First-principles data

PBEsol+DMFT gives NiAu$_{3}$In (I4mm) (at a pressure of 5 GPa) a maximum long-time d-shell magnetic moment in the paramagnetic phase of 0.292 Bohr magnetons, a maximum equal-time d-shell moment of 0.998 Bohr magnetons and a quasiparticle mass renormalisation of 1.683.
r2SCAN predicts that Ca$_{6}$MgAu$_{2}$ (Immm) has a 5d-projected electron count per Au site in the occupied bands of 9.8 and an occupied Au 5d band centre relative to E$_{F}$ of -4.87 eV.
MACE-MPA-0+D3(BJ) (machine-learned potential) predicts that Mg$_{2}$CdI$_{6}$ (C2/m) has a formation enthalpy of -1.23 eV atom⁻¹.
r²SCAN+rVV10 with HSE06 band edges predicts that cubic Pd(100) on top of tetragonal Bi$_{2}$O$_{2}$Se(112), lattice match 2 (remark: this method failed a lab check: a barrier's change between two metals on one substrate) has an electron Schottky barrier of -0.172 eV and a hole Schottky barrier of 1.12 eV.
r²SCAN+rVV10 predicts that ordered YTe$_{0.25}$Se$_{0.75}$ (P6$_{3}$/mmc) has a plasma frequency ω$_{p}$ of 2.70 eV, a root mean square (RMS) electron velocity on the Fermi surface of 4.28 ×10⁵ m/s, a ρ·λ of 31.5 ×10⁻¹⁶ Ω m², a min. plasma freq. of 2.01 eV, a largest intraband plasma frequency of 2.99 eV and a resistivity–mean free path product along the best axis of 26.8 ×10⁻¹⁶ Ω m².
r²SCAN+rVV10 with HSE06 band edges predicts that cubic ZnTe(110) deposited on cubic CsF(110), lattice match 3 has a valence band discontinuity ΔE$_{v}$ (positive if higher in ZnTe) of 4.96 eV and a conduction band discontinuity ΔE$_{c}$ (positive if higher in ZnTe) of -0.348 eV.
r2SCAN gives CrPd6Bi (P4/mmm) a plasma frequency ω$_{p}$ of 2.94 eV, a root mean square (RMS) electron velocity on the Fermi surface of 2.55 ×10⁵ m/s, a ρ·λ of 17.1 ×10⁻¹⁶ Ω m², a min. plasma freq. of 2.69 eV, a largest intraband plasma frequency of 3.38 eV and a resistivity–mean free path product along the best axis of 13.1 ×10⁻¹⁶ Ω m².
r2SCAN predicts that Y2CuAl7 (P4mm) has an average Bader charge of Y of 1.57 e and an average Bader charge of Cu of -2.60 e.
r2SCAN predicts that KNaGdNbO$_{5}$ (P4/nmm) (remark: the magnetic order is undecided) has a max. atomic moment of 6.90 Bohr magnetons, a saturation magnetic polarisation J$_{s}$ of 0.62 T and an energy gain of the FM state over the most stable alternative spin configuration of -1 meV per magnetic atom.
r2SCAN gives V12PtSi3 (Pmmm) a maximum ρλ over the transport axes of 17.5 ×10⁻¹⁶ Ω m².
r²SCAN+rVV10 gives P6/mmm BaAg5(0001) on P63/mmc Zn(0001) an interface separation energy of 1.57 J/m², a minimum interfacial distance of 2.58 Å and a contact potential difference Φ(BaAg$_{5}$) − Φ(Zn) of -0.03 eV.
r²SCAN+D3 gives HfAg (P4/nmm) an atomic volume of 19.0 Å³/atom.
r²SCAN+rVV10 gives Ba$_{4}$IrAuI$_{2}$ (P2/m) a plasma frequency ω$_{p}$ of 2.68 eV, a root mean square (RMS) electron velocity on the Fermi surface of 3.95 ×10⁵ m/s, a ρ·λ of 28.6 ×10⁻¹⁶ Ω m², a min. plasma freq. of 1.69 eV, a largest intraband plasma frequency of 3.17 eV and a resistivity–mean free path product along the best axis of 21.9 ×10⁻¹⁶ Ω m².
HSE06 predicts that ZrTaTi$_{2}$Ge$_{2}$ (P4mm) has a lowest q = 0 optical phonon frequency ν$_{opt}$ (minus sign if imaginary) of 106.7 cm-1.
r2SCAN gives K$_{3}$MnO$_{3}$ (P2$_{1}$/c) a shear modulus of elasticity of 19 GPa and a Young's modulus of 50 GPa.
r²SCAN+rVV10 with HSE06 band edges gives the Mg_Cu defect in La3CuSnSe7 (P6_3, no. 173) (at the chemical potential limit most favorable to the defect) a formation energy with the Fermi level at midgap of 0.49 eV.